Computed values

Crystal, Symmetry, Theory, Result
Zr₄CuC₂, "Cmcm, orthorhombic", r²SCAN, states at the Fermi level per eV per atom of its element (Zr 4d) 0.78; states at the Fermi level per eV per atom of its element (Cu 3d) 0.19; states at the Fermi level per eV per atom of its element (C 2p) 0.11
Zr₆CoGa₂, "P6̄2m, hexagonal", r²SCAN, largest atomic moment 0.14 μB; magnetisation 0.10 T; size of the spin polarisation at Fermi level 11 %; lead of parallel spins over the best other order 5 meV per magnetic atom